We ran DFT (r2SCAN) on Ag2 Ca1 Sn3 (Immm) and found that its energy above hull is 111 meV/atom, its cohesive energy is 3.11 eV/atom, its states at Fermi level is 0.39 per eV per atom, its unenhanced Sommerfeld coefficient is 5.46 mJ/(mol K²), its density is 6.93 g/cm³ and its formation energy with spin-orbit coupling is -0.170 eV/atom. When Al1 As2 Zr6 (P6̄2m) is calculated with DFT (r2SCAN), the energy above hull is 31 meV/atom, the cohesive energy is 5.66 eV/atom, the states at Fermi level is 0.26 per eV per atom, the unenhanced Sommerfeld coefficient is 5.49 mJ/(mol K²) and the density is 6.56 g/cm³. When Ba3HfRu2O9 (P63/mmc) is calculated with DFT (r2SCAN), the energy above hull is 8 meV/atom, the cohesive energy is 5.96 eV/atom, the states at Fermi level is 0.14 per eV per atom, the unenhanced Sommerfeld coefficient is 5.0 mJ/(mol K²), the density is 7.50 g/cm³ and the formation energy with spin-orbit coupling is -2.580 eV/atom. When Ni4 Zn8 Zr1 (I4/mmm) is calculated with DFT (r2SCAN), the energy above hull is 10 meV/atom, the cohesive energy is 3.04 eV/atom, the states at Fermi level is 0.53 per eV per atom, the unenhanced Sommerfeld coefficient is 16.2 mJ/(mol K²) and the density is 8.16 g/cm³. When Fe1 Si1 Zr1 (Pnma) is calculated with DFT (r2SCAN), the energy above hull is 0.0 meV/atom, the cohesive energy is 5.71 eV/atom, the states at Fermi level is 0.25 per eV per atom, the unenhanced Sommerfeld coefficient is 1.77 mJ/(mol K²) and the density is 6.29 g/cm³. When Ca1 Mg4 Y3 (P4/mmm) is calculated with DFT (r2SCAN), the energy above hull is 12 meV/atom, the cohesive energy is 2.76 eV/atom, the states at Fermi level is 0.74 per eV per atom, the unenhanced Sommerfeld coefficient is 13.92 mJ/(mol K²) and the density is 2.94 g/cm³. We ran DFT (r2SCAN) on Co1 Pt1 Si4 (R3̄m) and found that its energy above hull is 0.0 meV/atom, its cohesive energy is 5.28 eV/atom, its states at Fermi level is 0.17 per eV per atom, its unenhanced Sommerfeld coefficient is 2.40 mJ/(mol K²), its density is 7.18 g/cm³ and its formation energy with spin-orbit coupling is -0.434 eV/atom. When Au1 La2 N1 Ru1 (P4/mmm) is calculated with DFT (r2SCAN), the energy above hull is 70 meV/atom, the cohesive energy is 5.38 eV/atom, the states at Fermi level is 0.40 per eV per atom, the unenhanced Sommerfeld coefficient is 4.75 mJ/(mol K²), the density is 9.17 g/cm³ and the formation energy with spin-orbit coupling is -0.905 eV/atom. We ran DFT (r2SCAN) on MgPdIn (Pnma) and found that its energy above hull is 14 meV/atom, its cohesive energy is 3.27 eV/atom, its states at Fermi level is 0.33 per eV per atom, its unenhanced Sommerfeld coefficient is 2.34 mJ/(mol K²) and its density is 7.31 g/cm³. We ran DFT (r2SCAN) on Co1 Ir4 (I4/m) and found that its energy above hull is 6 meV/atom, its cohesive energy is 6.64 eV/atom, its states at Fermi level is 0.77 per eV per atom, its unenhanced Sommerfeld coefficient is 9.10 mJ/(mol K²), its density is 20.15 g/cm³ and its formation energy with spin-orbit coupling is 0.000 eV/atom. We ran DFT (r2SCAN) on Nb10Ga6N (P-31m) and found that its energy above hull is 0.0 meV/atom, its cohesive energy is 5.64 eV/atom, its states at Fermi level is 0.37 per eV per atom, its unenhanced Sommerfeld coefficient is 15.0 mJ/(mol K²) and its density is 8.31 g/cm³. We ran r2SCAN+U on La2CuRhO6 (P-1) and found that its energy above hull is 5 meV/atom, its states at Fermi level is 0.14 per eV per atom, its unenhanced Sommerfeld coefficient is 3.3 mJ/(mol K²) and its density is 7.21 g/cm³.